When Y6Bi5Se (space group C2/m) is calculated with r2SCAN+rVV10, the volume of the conventional unit cell (Z = 2) is 717.8 Å³. We ran vdW-DF3-opt2 on Tl2GeS2 (space group P-3m1) and found that its volume of the conventional unit cell (5 atoms) is 128.9 Å³ and its volume per atom is 25.78 Å³. We ran DFT-LDA on Au2LiS4Sb (space group I-4) and found that its volume of the conventional unit cell (16 atoms) is 349.8 Å³ and its volume per atom is 21.86 Å³. We ran PET-MAD-S 1.6 (machine-learned potential) on AgCl2Na (space group Pmmn) and found that its volume of the conventional unit cell is 174.9 Å³, its number of atoms in the cell is 8 and its volume per atom is 21.86 Å³. We ran r2SCAN+rVV10 on SrCu (space group P63/mmc) and found that its volume of the conventional unit cell (Z = 4) is 244.9 Å³ and its volume per atom is 30.61 Å³. When Al11Ta2Ti3 (space group P4mm) is calculated with GGA-PBE, the volume of the conventional unit cell (16 atoms) is 255.5 Å³ and the volume per atom is 15.97 Å³. When 2H-stannic sulfide (space group P-3m1) is calculated with BLYP+D3(BJ) (remark: doubtful: it relaxed to a cell whose proportions differ from the given one's by over 8%), the volume of the conventional unit cell (3 atoms) is 67.35 Å³ and the volume per atom is 22.45 Å³. We ran SOGGA on CoCuIrSn (space group F-43m) and found that its volume of the conventional unit cell is 218.7 Å³ and its number of atoms in the cell is 16. When Ag5MgPd6 (space group Cmmm) is calculated with PET-MAD-S 1.6 (machine-learned potential), the volume of the conventional unit cell (Z = 2) is 385.0 Å³. When CNTi2 (space group Pmm2) is calculated with GFN1-xTB (tight binding), the volume of the conventional unit cell is 40.86 Å³ and the number of atoms in the cell is 4. We ran GGA-PBEsol on Al3AsGa3N5 (space group P3m1) and found that its volume of the conventional unit cell is 149.2 Å³, its number of formula units Z is 1 and its volume per atom is 12.44 Å³. We ran DFT-LDA on hcp metallic lithium and found that its volume of the conventional unit cell (2 atoms) is 38.03 Å³. We ran DFT-LDA on As4Mg2SiSn (space group I-4) and found that its volume of the conventional unit cell is 396.9 Å³ and its number of formula units Z is 2. When CFNSSn (space group Pnma) is calculated with HSE06+D3, the volume of the conventional unit cell is 386.0 Å³ and the number of atoms in the cell is 20. We ran GGA-PBEsol on Co2Pt2Ni3 (space group Cm) and found that its volume of the conventional unit cell (14 atoms) is 168.8 Å³. When niobium iron antimonide (NbFeSb) (space group F-43m) is calculated with GGA-PBEsol, the volume of the conventional unit cell is 204.5 Å³, the number of atoms in the cell is 12 and the volume per atom is 17.04 Å³.